Formula; Symmetry; Method; Cell volume V [Å³]; Number of formula units Z
BaNi₂P₂; I4/mmm; r2SCAN; 183.5; 2